Calculated properties

PtHg₄Cl₂ (space group #140) by r2SCAN+D3 => net moment 0.00 μB/formula unit
RhH₃ (space group #12) by r2SCAN+rVV10 => net moment 0.00 μB/formula unit
Li₃Cu₂Al₅S₁₀ (space group #33) by r²SCAN => net moment 0.00 μB/formula unit
KCoO2 (space group I-4) by PBE => net moment 0.00 μB/formula unit
Rb₂Zn₃O₄ (space group #15) by r2SCAN+rVV10 => net moment 0.00 μB/formula unit
PbSnTe₂ (space group #123) by r2SCAN+rVV10 => net moment 0.00 μB/formula unit
BaV₆O₁₂ (space group #87) by r2SCAN+U (remark: the magnetic order is undecided) => net moment 8.00 μB/formula unit
TiNbMoCo (space group #216) by AM05 => net moment 0.00 μB/formula unit
Rb₃TlCl₄ (space group #229) by r2SCAN+rVV10 => net moment 0.00 μB/formula unit
LiNiP (space group P4/nmm) by r²SCAN => net moment 0.00 μB/formula unit
Mn₂ClI₅ (space group #38) by r2SCAN+rVV10 (remark: another spin order may be lower) => net moment 8.00 μB/formula unit
Tl₂HfO₃ (space group #11) by r2SCAN+rVV10 => net moment 0.00 μB/formula unit